Calculated properties

According to PBEsol+D3(BJ), triclinic Ga2Al2Te5Se in #1 (remark: doubtful: it includes the strain energy of another functional's geometry) has an alloy formation enthalpy from the Cc parent compounds GaAlTe3 and GaAlSe3 of 0.682 meV per atom.